DFT results

r2SCAN+rVV10 gives the PtSb (10-10)/Al2TiO5 (011) interface a smallest cross-interface atomic separation of 3.03 angstrom and an interface dipole of -0.18 eV. r2SCAN predicts that Np2Rh3As [R-3m] has a largest atomic magnetic moment of 3.50 μB, a magnetic polarization J of 0.00 T, an abs(P(EF)) of 0.00 % and an energy change from FM to the most stable non-FM ordering of -13 meV per magnetic atom. HISS gives Au1 In1 Zr1 [P6_3/mmc] a theoretical bandgap of 0.00 eV. r2SCAN+U predicts that CdMnPuO6 [P-31c] has a magnitude of the Mn spin magnetic moment with spin-orbit coupling of 2.60 μB, a magnitude of the Pu spin magnetic moment with spin-orbit coupling of 2.05 μB and a net spin moment with SOC of 4.91 μB per formula unit. r2SCAN+rVV10 gives C24H16HgMn2N4S6Sb2 [P-1] a θCW of -85 K. r2SCAN gives Ge3 Mo12 Pt1 [Pmmm] a plasma frequency of 3.73 eV, a root mean square (RMS) electron velocity on the Fermi surface of 4.25 ×10⁵ m/s, a figure of merit ρ0λ of 15.9 ×10⁻¹⁶ Ω m², a lowest free-carrier plasma energy of 2.81 eV, a largest principal plasma frequency of 4.30 eV and a figure of merit ρλ along the optimal transport axis of 12.2 ×10⁻¹⁶ Ω m². r2SCAN+rVV10 gives N6 Pr5 U1 [C2/m] (remark: 4f moments left out) a total magnetic moment per atom of 0.07 μ_B/atom. r2SCAN+rVV10 predicts that Ge1 Te4 V1 [Cmc2_1] has a G of 20.1 GPa, a Young's modulus of 48.9 GPa, a Poisson ratio (ν) of 0.21, a density ρ of 6.28 g/cc, an incompressibility K of 24.5 GPa and a universal anisotropy of 1.4. r2SCAN+rVV10 gives the monoclinic Ga2O3 (100)/Si (100) interface a smallest cross-interface atomic separation of 1.64 angstrom. r2SCAN gives Au1 Cu3 Zn4 [P4/mmm] (+1.5% shear strain between [100] and [001]) a mean NN distance of 2.575 angstrom, a distance from zinc to the closest atom in its first coordination shell of 2.540 angstrom and a distance from Zn to its farthest first-shell neighbor of 3.344 angstrom. r2SCAN predicts that Nb1 Pd6 V2 [C2/m] has a magnitude of e²qQ/h at the V site of 4.12 MHz and a highest NQR transition frequency for V of 0.860 MHz. r2SCAN shifted to the HSE06 gap gives Cs1 F5 Rb1 Sb1 [Cmcm] a photon energy at which the direct absorption coefficient reaches 1 μm⁻¹ of 6.24 eV, a theoretical onset–gap separation (E_onset − E_gap) of 0.11 eV, a photon energy at which the direct absorption coefficient reaches 10 μm⁻¹ of 6.35 eV, an α at 589 nm (direct transitions only) of 0.00 per μm and an ideal PCE at 0.5 μm absorber thickness (direct transitions only) of 0.0 %. r2SCAN shifted to the HSE06 gap gives K3 O4 Tc1 [Pmn2_1] a refractive index along the a axis at 589 nm of 1.96, a refractive index nb at 589 nm of 1.92 and a real part of the refractive index for E ∥ c at 589 nm of 1.85. r2SCAN predicts that F6 Sr1 Zr1 [R-3m] has a mean Sr Bader volume of 17.3 Å3, a mean Zr Bader volume of 9.8 Å3 and a mean F Bader volume of 14.4 Å3. r2SCAN gives Al1 Ga3 N1 Sb3 [R3m] (on the lattice of Ga3AlNAs3) a reflectance (589 nm) of 28.68 %, an index of refraction at 589 nm of 3.247, an extinction coefficient at 589 nm of 0.415, an index of refraction at 193 nm of 1.315 and an extinction coefficient at 193 nm of 2.782. r2SCAN predicts that Au1 Co6 P4 [P-6m2] has a Fermi-level DOS including spin-orbit effects of 0.27 per eV per atom. r2SCAN+rVV10 gives Cs1 Te8 Y5 [C2/m] a band center ε_5p − E_VBM of occupied Te states of -1.85 eV. r2SCAN predicts that ordered ScSe0.5S0.5 [R3m] has a mean atomic volume of 19.0 A^3/atom. r2SCAN + spin-orbit coupling predicts that CB electrons in Hf1 S5 Se1 Zr1 [Pm] (remark: The undoped crystal's own electrons and holes change the coefficient by 10 μV/K or more up to 10¹⁸ per cm³ at 900 K, and the second set's often at heavier doping and lower temperature too. Those values hang on the gap, and on giving electrons and holes the same relaxation time. r2SCAN usually makes a gap too narrow. HSE06 gives these bands a gap of 1.76 eV) has a max. power factor/τ (T = 300 K) of 20 ×10¹⁰ W/(m K² s), a max. power factor/τ (T = 600 K) of 49 ×10¹⁰ W/(m K² s) and a max. power factor/τ (T = 900 K) of 76 ×10¹⁰ W/(m K² s). r2SCAN+rVV10 predicts that H2 O4 Pu1 [C2/m] has a magnitude of the Pu spin magnetic moment with spin-orbit coupling of 1.55 μB. r2SCAN predicts that Al1 B14 Li1 [Imma] has a phonon cutoff frequency of 1078 cm^-1, an average phonon frequency ⟨ω⟩ of 652 cm^-1, a Debye temperature ΘD based on the mean phonon frequency ⟨ω⟩ of 1251 K, a largest phonon DOS gap of 8 cm^-1, a vibrational energy at 0 K of 121.3 meV atom⁻¹ and a heat capacity per unit mass at constant volume and 298 K of 1.04 kJ/(kg K). r2SCAN gives recoil-free γ-ray resonance absorption by tin-119 in S6 Sn1 Ta3 [P6_3/mcm] a tin isomer shift referenced to SnO2 or CaSnO3 of 3.88 mm/s, a Mössbauer quadrupole splitting of tin of 0.11 mm/s, a main component Vzz of the EFG tensor at Sn of -1.29 ×10²¹ V/m² and a η of the EFG at Sn of 0.00. r2SCAN+D3(BJ)-ATM predicts that a fluorine substitutional on oxygen in Nb1 O1 Zr3 [R-3m] (1 in 7) has a density of electronic states g(E) within roughly 0.4 eV on either side of the Fermi level of 0.785 states/eV per atom. r2SCAN+rVV10 gives C4H8Li2N8O10 [P-1] an energy separation between the two highest valence bands of 0.27 eV. rev-vdW-DF2 predicts that As1 Br4 Rb1 [C2] (remark: doubtful: it includes the strain energy of another functional's geometry) has a ΔHf of -1.14 eV/atom. r2SCAN predicts that Fe1 Ge2 Rh1 Sr1 [I-4m2] has a total magnetic moment per atom of 0.00 μ_B/atom. r2SCAN with HSE06 band edges predicts that the zinc vacancy in O6 Pd1 Sr3 Zn1 [R-3c] has a number of unpaired electrons (q = +1) of 1, a number of unpaired electrons (q = 0) of 0.00, a number of unpaired electrons (q = -1) of 1 and a number of unpaired electrons (q = -2) of 0.00. r2SCAN gives Ir7 Pt1 Rh2 [P-1] a Rh 4d orbital occupancy per atom of 8.2, a mean energy of the filled rhodium 4d states measured from the Fermi level of -3.37 eV, an Ir 5d orbital occupancy per atom of 7.8, a mean energy of the filled iridium 5d states measured from the Fermi level of -3.84 eV, a Pt 5d orbital occupancy per atom of 8.8 and a mean energy of the filled platinum 5d states measured from the Fermi level of -4.41 eV. r2SCAN predicts that Eu1 Ga4 [I4/mmm] has an unscreened Drude plasma frequency ħω_p of 4.45 eV, a minimum unscreened plasma energy over polarizations of 2.89 eV, an energy of the lowest plasmon mode of 13.63 eV, a solar absorptance of an opaque sample of 38 %, a visible light transmittance of a 10 nm film of 16 % and a width of the hyperbolic frequency range of 0.00 eV. r2SCAN+rVV10 shifted to the HSE06 gap gives BaAuScTe3 [Pnma] a long-wavelength refractive index of 3.13, an optical dielectric constant of 9.80, an index of refraction at 589 nm of 4.00, a long-wavelength birefringence of 0.184, an optical birefringence at 589 nm of 0.761 and a photon energy at which the direct absorption coefficient reaches 1 μm⁻¹ of 1.11 eV. r2SCAN predicts that Al1 Au1 Mg2 [P6_3/mmc] has a mean Mg Bader volume of 6.7 Å3, a mean Au Bader volume of 47.1 Å3 and a mean Al Bader volume of 13.7 Å3. r2SCAN gives Co2 La2 Te1 [P6_3/mmc] a lanthanum site moment of -0.17 μB and a cobalt site moment of 1.75 μB.